DFT results

Hf₄CuSi₄ (C2/m, No. 12)
functional: DFT-PBE
magnetic moment: 0.00 μB/atom

Nb₂Al (I4/mmm, No. 139), spin polarization neglected
functional: DFT (r2SCAN)
bulk modulus: 156 GPa

PbSn(OH)4 (C2)
functional: r2SCAN+rVV10
density: 5.36 g/cm³
energy above competing phases: 100 meV/atom
cohesive energy: 3.86 eV/atom

NbRuRhAl (P4mm, No. 99)
functional: PET-OMat-S (machine-learned potential)
shear modulus (Hill average): 72.31 GPa
Young's modulus (Hill average): 194.1 GPa
elastic constant C11: 276.2 GPa
elastic constant C12: 152.4 GPa
elastic constant C13: 180.8 GPa
elastic constant C33: 271.3 GPa

K₂PtF₄ (P4/mmm, No. 123)
functional: hybrid DFT (HSE06)
calculated band gap: 3.51 eV

CrPt₂Si₃ (Pmc2₁, No. 26)
functional: DFT-PBE
largest spin moment on one atom: 0.270 μB

BN (P-6m2), sheet, 2 layers
functional: rev-vdW-DF2
cleavage energy: 0.38 J/m2

Sn₂ZnO₃ (P3̄m1, No. 164)
functional: DFT (r2SCAN)
density of states within about 0.2 eV of the Fermi level: 0.127 states/eV per atom

Li2MgGe3 (I41/amd)
functional: DFT (r2SCAN)
share of sunlight that a flat surface absorbs: 31 %
plasmonic quality −ε1/ε2 at 250 nm: 0.96
reflectance at 250 nm: 64 %
transmittance of daylight through a film 10 nm thick: 18 %
contrast of the reflectance between polarisations at 250 nm: 14 points
ratio of the second-greatest to the greatest of the three principal plasma energies: 0.87

Er₆Y₂Se₇ (Fm3̄m, No. 225)
functional: DFT (r2SCAN)
remark: 4f moments left out
magnetic moment: 0.00 μB/atom

HfSnS2Se2 (Pm), sheet, 2 layers
functional: optB88-vdW
cleavage energy: 0.39 J/m2

ZrCo4P2 (P42/mnm)
functional: DFT (r2SCAN)
density: 7.70 g/cm³
cohesive energy: 5.17 eV/atom
states at Fermi level: 0.53 per eV per atom